Q: What does r2SCAN+rVV10 give for Ba₂AuS₃ [Immm, no. 71]?
A: The states at the Fermi level per eV per atom of its element (Ba 5d) is 0.014, the states at the Fermi level per eV per atom of its element (Au 5d) is 0.11 and the states at the Fermi level per eV per atom of its element (S 3p) is 0.083.

Task: estimate the DFT-r2SCAN result for BaRhIr₂Ga₄ [R3̄m, no. 166].
Answer: colour CIELAB (L*) 76, colour CIELAB (a*) -4, colour CIELAB (b*) 5 and colour CIELAB (C*) 6

Q: What does DFT-HSE06 give for ordered Rb₁.₅Li₀.₅US₃ [C2/m, no. 12]?
A: The calculated band gap is 2.38 eV.

Task: estimate the r2SCAN+rVV10 result for a LaMg(111)/cubic hafnium oxide (111) stack (remark: this method failed a lab check: work of separation).
Answer: work of separation 1.28 J/m²

Task: estimate the DFT-r2SCAN result for BiGaGeO₅ [C2/c, no. 15].
Answer: volume 12.2 Å³/atom

Q: What does r2SCAN+rVV10 give for amorphous As17Ge10Se73 (remark: a learned potential made the glass; this method failed its lab check; its conductivities tend to be low)?
A: The Allen-Feldman thermal conductivity (100 K) is 0.130 W/(m K), the Allen-Feldman thermal conductivity (150 K) is 0.137 W/(m K), the Allen-Feldman thermal conductivity (200 K) is 0.141 W/(m K), the Allen-Feldman thermal conductivity (250 K) is 0.142 W/(m K), the Allen-Feldman thermal conductivity (400 K) is 0.144 W/(m K) and the Allen-Feldman thermal conductivity (500 K) is 0.145 W/(m K).

Task: estimate the DFT-PBEsol result for RbAcSeTe [R3m, no. 160] (constrained to the KAcSeTe lattice).
Answer: lowest optical phonon at the zone centre (negative if imaginary) 70.77 cm⁻¹, mean electronic relative permittivity 5.703, long-wavelength refractive index (mean over directions) 2.388 and birefringence (extraordinary less ordinary index) -0.318

Q: What does DFT-r2SCAN give for TmNiO₃ (thulium nickelate) [Pnma, no. 62]?
A: The energy of formation is -2.59 eV/atom.

Task: estimate the DFT-r2SCAN result for TaNiP [Pnma, no. 62].
Answer: quadrupole coupling size (Ni) 6.51 MHz, highest NQR line (Ni) 3.36 MHz, field gradient Vzz (P) 2.75 ×10²¹ V/m² and field gradient's asymmetry (P) 0.02

Q: What does DFT-HSE06 give for a vacant O site (Va_{O}) in SrZnSn(PO₄)₂ [P1̄, no. 2] (Wyckoff position 2i (0.17, 0.49, 0.39)) (remark: further charges may be stable)?
A: The transition level above valence band (+2/0) is 1.99 eV and the transition level below conduction band (+2/0) is 2.54 eV.

Q: What does DFT-r2SCAN give for monoclinic titanium(II) oxide (remark: the magnetic order is undecided)?
A: The largest atomic moment is 0.23 μB, the magnetisation is 0.00 T, the size of the spin polarisation at Fermi level is 0.00 % and the lead of parallel spins over the best other order is -3 meV per magnetic atom.

Q: What does r2SCAN with spin–orbit coupling give for p-type transport in C₈H₈O₄Zn [P1̄, no. 2] (remark: The holes are so heavy that they may hop rather than move in bands, which the calculation assumes)?
A: The Seebeck coefficient at 300 K (doping 1e+18 per cm³) is 718 μV/K, the Seebeck coefficient at 300 K (doping 1e+19 per cm³) is 520 μV/K, the Seebeck coefficient at 300 K (doping 1e+20 per cm³) is 322 μV/K and the Seebeck coefficient at 300 K (doping 1e+21 per cm³) is 120 μV/K.

Task: estimate the DFT-r2SCAN result for FeIrP [F-43m].
Answer: interband ε2 (0.5 eV) 67, interband ε2 (0.75 eV) 74, interband ε2 (1 eV) 43, interband ε2 (1.25 eV) 28, interband ε2 (1.5 eV) 35 and interband ε2 (2 eV) 24

Q: What does DFT-r2SCAN give for Pt₅PbSi [P4/mmm, no. 123]?
A: The plasma energy is 2.9 eV, the root mean square Fermi speed is 0.57 ×10⁶ m/s, the states of both spins at Fermi level is 0.16 per eV per atom, the electron phonon coupling lambda is 0.17, the transport electron phonon coupling is 0.16 and the phonon energy below which half of the transport coupling lies is 9.0 meV.

Task: estimate the r2SCAN+rVV10 result for Ba12GaSi3S20 [Pm].
Answer: hole mass (at 17° from the normal to the ab plane) 3.8 m_e, hole mass (at 17° from a) 8.9 m_e and hole mass (along b) 11 m_e

Task: estimate the the study of a defect in HSE06 (with r2SCAN's lattice and size correction) result for a Nb substitutional on Ga (Nb_{Ga}) in cuspidine-type La₄Ga₂O₉.
Answer: defect's donor level by HSE06, below the conduction-band bottom 1.24 eV, defect's acceptor level by HSE06, above the valence-band top 4.20 eV and defect's deepest level by HSE06, from the nearer band edge 1.74 eV